intermetallic CoNi$_7$Pt$_4$ (space group P$\bar{1}$) was studied in DFT (r2SCAN), where its conventional cell volume (Z = 1) equals 148.2 Å³.
the calcium nickel silver germanide CaNiAgGe$_2$ (space group I$\bar{4}$m2) was studied in DFT (r2SCAN), where its unit-cell volume (10 atoms) equals 183.4 Å³ and its volume per atom equals 18.34 Å³.
Within r2SCAN+D3(BJ), the titanium niobium sulfide Ti$_3$NbS$_8$ (space group P$\bar{3}$m1) is found to have a cell volume V (Z = 1) of 228.3 Å³.
Within HSE06+D3, Mg3NiO4 (space group Pm-3m) is found to have a unit cell volume of 71.12 Å³ and a number of formula units Z of 1.